First-principles data

r²SCAN+rVV10 gives monolayer PbI2 on Cr(110) (remark: the sheet didn't stay whole) an unrelaxed work of adhesion of 2.30 J m-2, an interlayer spacing at the contact of 2.36 Å, a work function Φ of the contact of 5.05 eV and a vacuum level change (sheet-covered minus bare surface) of -0.416 eV. r²SCAN+rVV10 gives the WSi2(110)/monolayer Bi2Te3 contact an unrelaxed work of adhesion of 1.34 J m-2, an interlayer spacing at the contact of 2.73 Å, a work function Φ of the contact of 4.33 eV and a vacuum level change (sheet-covered minus bare surface) of 0.0663 eV.